Computed values

crystal & symmetry & theory & result \\
\hline
BiCuF6 & R-3m, No. 166 & DFT (r2SCAN) & cell volume V (hexagonal axes, 24 atoms) 276.2 Å³ \\
LiTi2Cl6 & Fdd2, No. 43 & DFT (PBE) & unit cell volume (Z = 8) 1638 Å³ \\
ZrV2Ru3 & P4/mmm & DFT (r2SCAN) & cell volume V 88.57 Å³; number of formula units Z 1 \\
Y2O3 & P2_1/m, No. 11 & DFT (r2SCAN) & unit cell volume 274.1 Å³; number of atoms in the cell 20 \\
InAl3As2Sb2 & R3m, No. 160 & revTPSS & unit-cell volume (hexagonal axes) 662.1 Å³; number of atoms in the cell 24 \\
Co3RuAl4 & P4/mmm, No. 123 & DFT (r2SCAN) & unit-cell volume (8 atoms) 95.28 Å³; volume per atom 11.91 Å³ \\
SrCoSeO6 & P312, No. 149 & DFT (r2SCAN) & cell volume V 110.7 Å³; number of atoms in the cell 9 \\
CsInCl3 & Pm-3m, No. 221 & DFT (PBEsol) & unit-cell volume 153.6 Å³; number of atoms in the cell 5 \\
B2 CoFe & - & EAM (force field) & conventional cell volume 22.75 Å³; number of formula units Z 1 \\
Zn10SSe8Te & Cm, No. 8 & Stillinger-Weber (force field) & unit cell volume (40 atoms) 923.9 Å³ \\
ZnHfO3 & R3c, No. 161 & DFT (PBEsol) & volume of the unit cell (hexagonal axes) 342.5 Å³; number of formula units Z 6 \\
Ta3Te & Pm-3n & DFT (PBE) & cell volume 149.1 Å³; number of atoms in the cell 8; volume per atom 18.64 Å³ \\
LiSrP & P6_3/mmc, No. 194 & DFT (PBEsol) & unit cell volume 129.0 Å³; number of atoms in the cell 6 \\
ZrTi5C4 & P3m1, No. 156 & MACE-MPA-0 (machine-learned potential) & volume of the unit cell 131.0 Å³; number of formula units Z 1 \\
KYPt2As2 & P6_3/mmc, No. 194 & DFT (r2SCAN) & cell volume (12 atoms) 281.2 Å³ \\
CsLi2CuS2 & P-6m2, No. 187 & DFT (PBEsol) & unit cell volume 132.2 Å³; number of atoms in the cell 6 \\